First-principles data

## Sr2IrCuN2 (space group Pmmm), on the lattice of Ca2IrCuN2
HSE results
lowest optical phonon at the zone centre (negative if imaginary): 83.10 cm⁻¹

## Ca2Cu4Te3Se (space group Cm), at 6 GPa
SevenNet-l3i5 (machine-learned potential) results
lowest optical phonon at the zone centre (negative if imaginary): 34.85 cm⁻¹